{"compound": "Au1 Ga1 Pd1 Zr1", "space_group": "F-43m, No. 216", "method": "r2SCAN", "unit-cell volume (16 atoms) [Å³]": 276.3}
{"compound": "C8H6N2O2Te4", "space_group": "P-1", "method": "rVV10", "unit-cell volume [Å³]": 322.1, "number of atoms in the cell": 22}